Simulation summary

Calculations on Sc2W2C3 (C2/m) with r2SCAN yield an elastic constant (C11) of 301 GPa, an elastic constant (C12) of 84.4 GPa, an elastic constant (C13) of 156 GPa, an elastic constant (C22) of 346 GPa, an elastic constant (C23) of 84.4 GPa and an elastic constant (C33) of 447 GPa.
With r2SCAN, we obtain for Sc2BiSe (R3m) an elastic constant (C11) of 116 GPa, an elastic constant (C12) of 39.7 GPa, an elastic constant (C13) of 48.5 GPa, an elastic constant (C33) of 142 GPa, an elastic constant (C44) of 48.9 GPa and an elastic constant (C14) of -4.6 GPa.
With r2SCAN, we obtain for Ca2Pt2In (Immm) an elastic constant (C44) of 22.6 GPa, an elastic constant (C55) of 31.0 GPa and an elastic constant (C66) of 44.6 GPa.
With r2SCAN+rVV10, we obtain for Ca₂MnSb₂ (Cmc2₁, No. 36) an elastic constant (C44) of 19.2 GPa, an elastic constant (C55) of 31.8 GPa and an elastic constant (C66) of 36.9 GPa.
Calculations on Ti4AgSi4 (C2/m) with r2SCAN yield an elastic constant (C44) of 116 GPa, an elastic constant (C55) of 79.3 GPa, an elastic constant (C66) of 90.1 GPa, an elastic constant (C15) of 3.4 GPa, an elastic constant (C25) of -0.4 GPa and an elastic constant (C35) of -0.2 GPa.
Calculations on ordered VI₁.₅Br₀.₅ (C2/m, No. 12) with r2SCAN+U+rVV10 yield an elastic constant (C46) of -7.3 GPa.
Calculations on Y₂Ag₇Al₃ (P2/m, No. 10) with r2SCAN yield an elastic constant (C11) of 153 GPa, an elastic constant (C12) of 67.5 GPa, an elastic constant (C13) of 64.8 GPa, an elastic constant (C22) of 182 GPa, an elastic constant (C23) of 62.3 GPa and an elastic constant (C33) of 154 GPa.
Calculations on Ca2Cu2Si (C2/c) with r2SCAN yield an elastic constant (C11) of 105 GPa, an elastic constant (C12) of 34.6 GPa, an elastic constant (C13) of 52.6 GPa, an elastic constant (C22) of 99.9 GPa, an elastic constant (C23) of 39.5 GPa and an elastic constant (C33) of 101 GPa.
With r2SCAN, we obtain for SrLaCuRuO₆ (Pc, No. 7) (remark: elastically unstable) an elastic constant (C46) of -8.4 GPa.
With r2SCAN, we obtain for Sc₃Mg₂Cu₂ (Cmmm, No. 65) an elastic constant (C44) of 8.6 GPa, an elastic constant (C55) of 49.5 GPa and an elastic constant (C66) of 43.8 GPa.
Calculations on V₄AuC₂As (P6̄m2, No. 187) with r2SCAN yield an elastic constant (C11) of 334 GPa, an elastic constant (C12) of 125 GPa, an elastic constant (C33) of 309 GPa and an elastic constant (C44) of 87.5 GPa.
Calculations on Ti4PTe5 (C2/m) with r2SCAN yield an elastic constant (C46) of -3.5 GPa.
Calculations on SrPt₆B₂ (P6/mmm, No. 191) with r2SCAN yield an elastic constant (C11) of 258 GPa, an elastic constant (C12) of 132 GPa, an elastic constant (C13) of 97.8 GPa, an elastic constant (C33) of 390 GPa and an elastic constant (C44) of 21.7 GPa.
With r2SCAN+rVV10, we obtain for C₁₀H₁₆MnO₉S (P2₁, No. 4) an elastic constant (C46) of 0.2 GPa.
With r2SCAN, we obtain for NbVWMo (F4̄3m, No. 216) an elastic constant (C11) of 385 GPa, an elastic constant (C12) of 164 GPa and an elastic constant (C44) of 47.4 GPa.
With r2SCAN, we obtain for RbZnBP₂O₈ (P1̄, No. 2) an elastic constant (C24) of 5.4 GPa, an elastic constant (C25) of -3.8 GPa, an elastic constant (C26) of 4.6 GPa, an elastic constant (C34) of -10.6 GPa, an elastic constant (C35) of 9.3 GPa and an elastic constant (C36) of -5.8 GPa.
With r2SCAN+U, we obtain for NiV(PO₄)₂ (P2₁/m, No. 11) an elastic constant (C46) of 1.5 GPa.
Calculations on CsLiSO₃·2H₂O (Cm, No. 8) with r2SCAN yield an elastic constant (C44) of 6.9 GPa, an elastic constant (C55) of 8.2 GPa, an elastic constant (C66) of 5.8 GPa, an elastic constant (C15) of 0.5 GPa, an elastic constant (C25) of -1.4 GPa and an elastic constant (C35) of -0.3 GPa.
With r2SCAN, we obtain for La2NiAg2 (C2/m) an elastic constant (C44) of 20.7 GPa, an elastic constant (C55) of 24.2 GPa, an elastic constant (C66) of 12.3 GPa, an elastic constant (C15) of 4.6 GPa, an elastic constant (C25) of 3.0 GPa and an elastic constant (C35) of 6.5 GPa.
Calculations on Y₂MgS₄ (Cmc2₁, No. 36) with r2SCAN yield an elastic constant (C44) of 42.3 GPa, an elastic constant (C55) of 23.6 GPa and an elastic constant (C66) of 41.2 GPa.
With r2SCAN, we obtain for Sc(O2)(PO4) (P21/c) an elastic constant (C44) of 18.2 GPa, an elastic constant (C55) of 15.8 GPa, an elastic constant (C66) of 16.0 GPa, an elastic constant (C15) of 2.6 GPa, an elastic constant (C25) of 2.6 GPa and an elastic constant (C35) of 4.8 GPa.
Calculations on NiAuZn (Cm, No. 8) with r2SCAN yield an elastic constant (C44) of 83.0 GPa, an elastic constant (C55) of 46.3 GPa, an elastic constant (C66) of 60.5 GPa, an elastic constant (C15) of 11.7 GPa, an elastic constant (C25) of 4.2 GPa and an elastic constant (C35) of -13.6 GPa.
Calculations on C₁₂H₃₂N₂O₉ (C2, No. 5) with r2SCAN+rVV10 yield an elastic constant (C46) of -0.7 GPa.
Calculations on Sn₄BiSb₅ (I4/mmm, No. 139) with r2SCAN+rVV10 yield an elastic constant (C11) of 97.8 GPa, an elastic constant (C12) of 59.3 GPa, an elastic constant (C13) of 19.8 GPa, an elastic constant (C33) of 147 GPa, an elastic constant (C44) of 19.3 GPa and an elastic constant (C66) of 59.9 GPa.